Calculated properties

Formula  Space group  Theory  Remark  Result
tetragonal HfZr₃O₈  No. 115  PBEsol  -  conventional cell volume 132.5 Å³; number of atoms in the cell 12
trigonal SnGe₇  No. 156  PBEsol  -  conventional cell volume 194.5 Å³; number of formula units Z 1
trigonal Y₂Pt₃PdGa₂  No. 156  PBEsol  -  conventional cell volume (Z = 1) 145.9 Å³
tetragonal KHg₄As₃  No. 123  PBE  -  conventional cell volume (Z = 1) 216.4 Å³
tetragonal Al₃BiTe₂  No. 139  PET-OMAD-S (machine-learned potential)  -  conventional cell volume 293.8 Å³; number of atoms in the cell 12
tetragonal ZrTiZn₂  No. 123  r2SCAN  -  conventional cell volume 66.96 Å³; number of atoms in the cell 4
tetragonal Co₂O(PO₄)  No. 141  r2SCAN  -  conventional cell volume 343.0 Å³; number of formula units Z 4; volume per atom 10.72 Å³
trigonal MgBe₂N₂  No. 164  PBEsol  -  conventional cell volume 37.91 Å³; number of formula units Z 1
TiMoCo6Al4  I4/mmm  PET-OMat-S (machine-learned potential)  -  conventional cell volume (24 atoms) 290.0 Å³; volume per atom 12.08 Å³
hexagonal Sc₂Co₁₂P₇  No. 174  r2SCAN  -  conventional cell volume (Z = 1) 237.7 Å³
tetragonal TaNb₈  No. 139  PBEsol  -  conventional cell volume 315.4 Å³; number of formula units Z 2
hexagonal Mg₄PtPdGe₂  No. 187  PET-MAD-S 1.6 (machine-learned potential)  -  conventional cell volume 143.0 Å³; number of formula units Z 1; volume per atom 17.88 Å³
trigonal Na₂SnF₆  No. 162  PBEsol  -  conventional cell volume (Z = 1) 124.2 Å³
K2PbO3  Cmc21  vdW-DF-cx  -  conventional cell volume 449.5 Å³; number of formula units Z 4
tetragonal PtHg₂  No. 123  PBE  -  conventional cell volume (3 atoms) 69.36 Å³
3R-WS₂  No. 160  LDA  -  conventional cell volume (hexagonal axes, Z = 3) 154.7 Å³; volume per atom 17.18 Å³
tetragonal LiGaO₂  No. 141  SCAN  -  conventional cell volume 138.0 Å³; number of atoms in the cell 16; volume per atom 8.623 Å³
tetragonal CeIrSn₃  No. 107  SevenNet-0 (machine-learned potential)  doubtful: it relaxed to a cell whose proportions differ from the given one's by over 8%  conventional cell volume 253.1 Å³; number of atoms in the cell 10; volume per atom 25.31 Å³
Li2VCl6  R-3  r2SCAN+rVV10  -  conventional cell volume (hexagonal axes) 552.7 Å³; number of formula units Z 3; volume per atom 20.47 Å³
triclinic HMnCl₃  No. 2  r2SCAN+rVV10  not the ground state  conventional cell volume 204.9 Å³; number of atoms in the cell 10
tetragonal BaWO₄  -  r2SCANh  -  conventional cell volume 402.5 Å³; number of atoms in the cell 24
orthorhombic CBrN  No. 44  r2SCAN+D3(BJ)  -  conventional cell volume 144.7 Å³; number of atoms in the cell 6; volume per atom 24.12 Å³
hexagonal NbCo₃  No. 186  rev-vdW-DF2  -  conventional cell volume (24 atoms) 290.4 Å³; volume per atom 12.10 Å³
Pd4Cu3InSn  Cm  HSE06  -  conventional cell volume 272.6 Å³; number of formula units Z 2; volume per atom 15.15 Å³
hexagonal MgIn₂As₂  No. 194  r2SCAN  -  conventional cell volume (Z = 2) 248.5 Å³
hexagonal CaMoN₂  No. 194  r2SCAN  -  conventional cell volume (8 atoms) 89.76 Å³
tetragonal TaWSi₄  No. 129  MACE-MPA-0 (machine-learned potential)  -  conventional cell volume 167.5 Å³; number of formula units Z 2
Zr2HfPbSi2O12  C2  PBEsol  -  conventional cell volume (36 atoms) 744.3 Å³
spinel ZnGa₂O₄  -  PET-OMAD-S (machine-learned potential)  -  conventional cell volume 581.3 Å³; number of formula units Z 8; volume per atom 10.38 Å³
triclinic CoRuO₃  No. 2  r2SCAN+U  -  conventional cell volume 104.2 Å³; number of formula units Z 2
orthorhombic BiOF  No. 70  PBEsol  -  conventional cell volume (48 atoms) 739.1 Å³
monoclinic AuGa  No. 11  MACE-MPA-0 (machine-learned potential)  -  conventional cell volume (Z = 2) 73.45 Å³